| Compound | Symmetry | System | Method | Remark | Result |
|---|---|---|---|---|---|
| LaEuPo₂ | P4/mmm, tetragonal | - | TM | - | magnetic moment 1.76 μ_B/atom |
| CuW/a-SiO₂ gate stack | - | - | r2SCAN with HSE06 band edges | a learned potential made the glass; doubtful | hole barrier height 5.15 eV |
| Be₃Zn₃SeTe₅ | P3m1, trigonal | - | MACE-MPA-0 (machine-learned potential) | - | modulus of rigidity (Hill average) 26.55 GPa; Hill-averaged Young's modulus 68.72 GPa; elastic stiffness coefficient c11 92.90 GPa; elastic stiffness coefficient c12 40.59 GPa; elastic stiffness coefficient c13 28.76 GPa; elastic stiffness coefficient c33 119.5 GPa |
| La₂RhIr₃Ga₄ | P4̄m2, tetragonal | - | r2SCAN | - | unscreened free-carrier plasma energy ħω_p 3.66 eV; lowest unscreened intraband plasma energy over electric-field directions 2.84 eV; energy of the lowest-lying plasmon 13.60 eV; fraction of incident sunlight absorbed by an opaque specimen 42 %; daylight transmittance of a 10 nm film 21 %; width of the energy range where the principal components of Re ε differ in sign 0.00 eV |
| Ca3Zn2As4 | C2/m | - | r2SCAN | metallic, and in good metals electrons carry most of the heat | bulk/shear modulus ratio 1.65; longitudinal sound velocity v_L 4.75 km s⁻¹; transverse sound velocity 2.75 km s⁻¹; Debye velocity 3.05 km s⁻¹; Debye temperature 323 K; κ_L,min 0.72 W m⁻¹ K⁻¹ |
| SrTeSe₂ | Aea2, orthorhombic | - | G₀W₀@r2SCAN (with r2SCAN's spin-orbit coupling added) | - | computed lowest direct G₀W₀ quasiparticle gap including SOC 1.16 eV; computed difference between the direct and fundamental band gaps (G0W0+SOC) 0.00 eV |
| LiCr₂Re₂F₁₅ | P6₃22, hexagonal | - | r2SCAN+U | - | crystallographic density D_x 5.16 g/cm^3; signed distance to the hull of all other phases (positive above) 13 meV atom⁻¹ |
| Cs₃AuF₆ | P4/mnc, tetragonal | - | r2SCAN | - | formation energy relative to the convex hull 15 meV atom⁻¹; cohesive energy 3.38 eV atom⁻¹; crystallographic density D_x 5.23 g/cm^3; formation energy with SOC -2.319 eV atom⁻¹ |
| Tl₆CdI₂Br₆ | Fm3̄m, cubic | - | r2SCAN+rVV10 | - | mean Tl Bader volume 33.4 Å³; mean Cd Bader volume 17.6 Å³; mean I Bader volume 45.6 Å³; mean Br Bader volume 38.9 Å³ |
| LaTiTa3O11 | C2 | - | r2SCAN | - | C46 0.5 GPa |
| La2Pt6GaB | I4mm | - | r2SCAN | metallic, and in good metals electrons carry most of the heat | bulk/shear modulus ratio 3.08; longitudinal sound velocity v_L 3.94 km s⁻¹; transverse sound velocity 1.87 km s⁻¹; Debye velocity 2.11 km s⁻¹; Debye temperature 238 K; κ_L,min 0.62 W m⁻¹ K⁻¹ |
| CuBSeS | I212121 | holes | HSE06 + spin-orbit coupling | - | (PF/τ)_max (300 K, abs(S) ≥ 100 μV/K) 17 ×10¹⁰ W/(m K² s) |